{"compound": "PdTe₂Se₃", "space_group": "Pm, No. 6", "method": "PET-OMAD-S (machine-learned potential)", "volume [Å³ per atom]": 24}
{"compound": "2H-MoS₂", "system": "F-on-S substitution next to a vacancy on the Mo sublattice", "method": "HSE", "remark": "shallow levels aren't counted", "highest stable charge [e]": 0, "lowest stable charge [e]": -2}
{"compound": "Pd₆AgSb", "space_group": "P4/mmm, No. 123", "method": "r²SCAN", "plasma frequency [eV]": 4.34, "rms Fermi velocity [×10⁵ m/s]": 3.94, "resistivity times mean free path [×10⁻¹⁶ Ω m²]": 12.1, "lowest plasma frequency [eV]": 4.29, "highest plasma frequency [eV]": 4.44, "resistivity times mean free path along best axis [×10⁻¹⁶ Ω m²]": 12.0}
{"compound": "ordered SnTe₀.₂Se₀.₈", "space_group": "I4, No. 79", "method": "r²SCAN+rVV10", "polar well depth upper bound [meV/atom]": 4.5, "non-polar reference's energy above the crystal [meV/atom]": 4.5}
{"compound": "LiMg2RuH7", "space_group": "P63/mmc", "system": "interstitial Ru", "method": "r²SCAN with HSE06 band edges", "unpaired electrons (charge -4)": 0.00}
{"compound": "BiSbTe₃", "space_group": "P2/m, No. 10", "system": "Pb-on-Bi substitution", "method": "r²SCAN+rVV10 with HSE06 band edges", "transition level above valence band (0/-1) [eV]": 0.00, "transition level below conduction band (0/-1) [eV]": 0.63}
{"compound": "MgTa₂O₆", "space_group": "Pbcn, No. 60", "system": "Ce-on-Mg substitution, under the most favorable growth conditions for the defect", "method": "r²SCAN with HSE06 band edges", "formation energy with Fermi level at valence band top (charge +2) [eV]": -6.39, "formation energy with Fermi level at valence band top (charge +1) [eV]": -3.01, "formation energy with Fermi level at valence band top (charge 0) [eV]": 2.65, "formation energy with Fermi level at valence band top (charge -3) [eV]": 18.43}
{"compound": "FrCs₃Br₄", "space_group": "Cmmm, No. 65", "method": "GGA-PBEsol", "lowest optical phonon at the zone centre (negative if imaginary) [cm⁻¹]": 22.65, "mean electronic relative permittivity": 2.681, "long-wavelength refractive index (mean over directions)": 1.637}
{"compound": "Ag₂Na₃H₅", "space_group": "C2/m, No. 12", "system": "cell parameters taken from K₂Na₃H₅", "method": "GGA-PBEsol", "lowest optical phonon at the zone centre (negative if imaginary) [cm⁻¹]": -606.4, "mean electronic relative permittivity": 5.379, "long-wavelength refractive index (mean over directions)": 2.319}
{"compound": "CaF₂(111) [Fm3̄m]/Gd₃BiO₃(001) [C2/m] junction", "method": "r²SCAN+rVV10 with HSE06 band edges", "remark": "4f levels left out", "valence offset (film less substrate) [eV]": -7.24, "conduction offset (film less substrate) [eV]": 1.63}
{"compound": "BaNpO₄(OH)·H₂O", "space_group": "P1̄, No. 2", "method": "r²SCAN", "nearest neighbours (O–H) [Å]": 0.97, "nearest neighbours (Np–O) [Å]": 1.88, "nearest neighbours (Ba–O) [Å]": 2.66}
{"compound": "AcPaPt2Ge2", "space_group": "P-3m1", "method": "r²SCAN", "plasma frequency [eV]": 0.55, "rms Fermi velocity [×10⁵ m/s]": 1.62, "resistivity times mean free path [×10⁻¹⁶ Ω m²]": 294, "lowest plasma frequency [eV]": 0.49, "highest plasma frequency [eV]": 0.57, "resistivity times mean free path along best axis [×10⁻¹⁶ Ω m²]": 253}